First-principles data

Sr₂Pd₆GeSb [C2/m] by r2SCAN meta-GGA => Re(ε) at 633 nm 0.15, imaginary permittivity ε″ at 633 nm 16
Ti₁₀Sb₆P [P-31m] by r2SCAN meta-GGA => Re(ε) at 633 nm 0.65, imaginary permittivity ε″ at 633 nm 16
Y₅Ru₄Sn [P4/mmm] by r2SCAN meta-GGA => Re(ε) at 633 nm -2.5, imaginary permittivity ε″ at 633 nm 15
CaRhAs₂ [Pnma] by r2SCAN meta-GGA => Re(ε) at 633 nm 8.2, imaginary permittivity ε″ at 633 nm 15
Sc2HfIr3 [Cmmm] by r2SCAN meta-GGA => Re(ε) at 633 nm -3.8, imaginary permittivity ε″ at 633 nm 15
Ru3P2 [P-3m1] by r2SCAN meta-GGA => Re(ε) at 633 nm 10, imaginary permittivity ε″ at 633 nm 15
PtCu₄Au [Pmmm] by r2SCAN meta-GGA => Re(ε) at 633 nm -9.7, imaginary permittivity ε″ at 633 nm 16
La₇Mg [Fm-3m] by r2SCAN meta-GGA => Re(ε) at 633 nm -19, imaginary permittivity ε″ at 633 nm 21
Hf₂Zn₂In [P4/mbm] by r2SCAN meta-GGA => Re(ε) at 633 nm 1.6, imaginary permittivity ε″ at 633 nm 24
LaYMo₂Si₂C [Cm] by r2SCAN meta-GGA => Re(ε) at 633 nm 6.4, imaginary permittivity ε″ at 633 nm 20
Y3Pd2Ge3 [Cmcm] by r2SCAN meta-GGA => Re(ε) at 633 nm 3.0, imaginary permittivity ε″ at 633 nm 16
TiNi₉Sb₂ [P4/mmm] by r2SCAN meta-GGA => Re(ε) at 633 nm -6.2, imaginary permittivity ε″ at 633 nm 24
Ca₂LaCu₄Si₄ [Immm] by r2SCAN meta-GGA => Re(ε) at 633 nm -1.3, imaginary permittivity ε″ at 633 nm 11
Ba₃Pt₇Al₂ [R-3m] by r2SCAN meta-GGA => Re(ε) at 633 nm -2.7, imaginary permittivity ε″ at 633 nm 19
Cs₄AgAu₃ [Pmm2] by r2SCAN meta-GGA => Re(ε) at 633 nm 5.9, imaginary permittivity ε″ at 633 nm 7.1
B2 thulium monoantimonide by r2SCAN+rVV10 => Re(ε) at 633 nm 3.1, imaginary permittivity ε″ at 633 nm 5.3